Simulation summary

IrMo2 [No. 187]
functional: PBEsol+DMFT
electronic specific-heat coefficient γ: 6.732 mJ/(mol K²)

O6Ru2Sr [No. 193]
functional: PBEsol+DMFT
electronic specific-heat coefficient γ: 12.348 mJ/(mol K²)